Computed values

When the (10-14) surface of RhBO3 (R-3c) (ending in O over RhBO, from the bulk band edges) is calculated with HSE, the surface ionisation energy is 7.57 eV. When CsAlO2 (Fd-3m, no. 227) is calculated with a fit to the RPA's screening (on r2SCAN's bands), the inverse screening length is 1.35 Å⁻¹.